Calculated properties

Mg₃Ni₈In intermetallic [R3m] was studied in r2SCAN, where its closest Ni–Ni contact distance equals 2.39 Å, its shortest Mg–Ni distance equals 2.78 Å and its shortest Ni–In distance equals 2.81 Å.

Within r2SCAN, LaMg₄Ir intermetallic [Pmma] is found to have a lanthanum 5d density of states at the Fermi energy per eV per lanthanum atom of 0.94, a lanthanum 4f density of states at the Fermi energy per eV per lanthanum atom of 0.093 and an iridium 5d density of states at the Fermi energy per eV per iridium atom of 0.32.

SrAuIn₆ intermetallic [P4/mmm] was studied in r2SCAN, where its ε″ (interband, 3 eV) equals 14 and its ε″ (interband, 5 eV) equals 2.5.

Within r²SCAN+rVV10, Rb2CeSnSe4 [P2/m] is found to have an average volume per atom of 31.6 Å3/atom.

Within r2SCAN, spinel MnSc₂Se₄ (at 600 K) is found to have a phonon frequency below which 50% of the heat is carried of 38 cm^-1 and a phonon frequency below which 90% of the heat is carried of 105 cm^-1.

Sc2ZrGa9 [P4/mmm] was studied in mBEEF, where its average DOS within approximately ±0.4 eV of the Fermi level equals 0.382 states/eV per atom.

Within HSE06, Na₄MnCl₆F [I4̄m2] is found to have a largest sphere-integrated Mn moment magnitude of 3.75 μ_B.

Within r²SCAN+rVV10, NaLiHgSe2 [C2/m] is found to have an effective hole mass parallel to b of 0.21 m0, a hole effective mass along [101] of 1.8 m0 and a hole mass 25° off the c-axis of 15 m0.

A C–Zr defect pair (C_Al–Zr_Al) in α-Al₂O₃ [R3̄c] was studied in HSE06, where its complex binding energy (p-type limit, EF = Ev, positive if bound) equals -0.19 eV and its complex binding energy (EF = Ev + Eg/2, positive if bound) equals 0.67 eV.

Within r²SCAN+rVV10, the neptunium chloride NpCl₄ [I4₁/amd] (remark: has imaginary modes) is found to have a most negative phonon frequency of -199 cm^-1 and a phonon cutoff frequency of 319 cm^-1.

Within r²SCAN+D4, GeSbTe₃ [R3m] is found to have an average volume per atom of 30.3 Å3/atom.

Within PBEsol, Cu₂CdSnS₃Se [Cm] (Cm order with 50% unlike pairs) is found to have an average DOS within approximately ±0.4 eV of the Fermi level of 0.296 states/eV per atom and a total energy minus that of the Cm configuration in which 67% of pairs are unlike of 69.67 meV per atom.